Computed values

We ran AM05 on HfWCu in P4/nmm and found that its cell volume (6 atoms) is 94.98 Å³.